Calculated properties

Compound & Symmetry & Case & Method & Electric field gradient asymmetry η at the antimony nucleus \\
\hline
Na$_{2}$Ti$_{2}$Sb$_{2}$O & I4/mmm & Mössbauer hyperfine parameters of 121Sb & r²SCAN & 0.02 \\